Simulation summary

zircon-type HfSiO<sub>4</sub> (100)/fluorite CaF<sub>2</sub> (111); r2SCAN+rVV10; interface separation energy: 1.04 J/m^2; minimum interfacial distance: 2.05 angstrom; interfacial dipole: 0.81 eV
tantalum chromium zinc carbide Ta<sub>2</sub>Cr<sub>4</sub>Zn<sub>3</sub>C<sub>3</sub> [C2/c, No. 15]; DFT-r2SCAN; resistivity × MFP, worst axis: 102 ×10⁻¹⁶ Ω m²